Computed values

Compound  Symmetry  Functional  Result
ordered Zr0.5Ti0.5Ag4  #12  LDA  volume of the unit cell 329.4 Å³; number of atoms in the cell 20
AmCsTe4  #125  r2SCAN+rVV10  volume of the unit cell (Z = 2) 453.4 Å³
GaCdRhIr  #216  rSCAN  volume of the unit cell (16 atoms) 240.1 Å³
CuSm2CsSe4  #63  PBE  volume of the unit cell (Z = 4) 922.6 Å³; volume per atom 28.83 Å³
GeSi5  #156  revTPSS  volume of the unit cell (6 atoms) 123.4 Å³
GdLaO2  #166  r²SCAN  volume of the unit cell (hexagonal axes) 191.3 Å³; number of formula units Z 3
Sc4PSe3  #139  SevenNet-0 (machine-learned potential)  volume of the unit cell (Z = 2) 323.9 Å³; volume per atom 20.24 Å³
Co3Ta  #194  r²SCAN  volume of the unit cell 94.72 Å³; number of formula units Z 2